Sr3ScRu2O9 [#164] by r²SCAN -> distance to the convex hull 9 meV/atom, E_coh 5.70 eV per atom, D(E_F) 0.15 per eV per atom, γ_bare 5.4 mJ/(mol K²), mass per unit volume 5.77 g/cc
La7Ru4C9 [#12] by r²SCAN -> distance to the convex hull 0.0 meV/atom, E_coh 6.43 eV per atom, D(E_F) 0.41 per eV per atom, γ_bare 19.2 mJ/(mol K²), mass per unit volume 6.78 g/cc